Computed values

Calculations on carbon substituting for oxygen in amorphous La0.1818Si0.1818O0.6364 (mean over sites) with HSE06 (remark: this method failed its lab check; a learned potential made the glass) yield a (2+/−) defect level above the top of the valence band of 3.00 eV and a (2+/−) defect level below the bottom of the conduction band of 2.83 eV.